First-principles data

1. AgHg2AlSe4 (I-42m): HSE06+SOC intrinsic a-axis conductivity per unit relaxation time (σ<sub>a</sub>/τ) at T = 600 K 0.00071 ×10¹⁸ per Ω m s, intrinsic a-axis conductivity per unit relaxation time (σ<sub>a</sub>/τ) at T = 900 K 0.027 ×10¹⁸ per Ω m s, intrinsic c-axis conductivity normalised by the relaxation time τ at 600 K 0.00066 ×10¹⁸ per Ω m s, intrinsic c-axis conductivity normalised by the relaxation time τ at 900 K 0.026 ×10¹⁸ per Ω m s